First-principles data

Q: What does PBEsol give for SrPdBr6 [R-3]?
A: The cell volume per atom is 29.2 Å3/atom.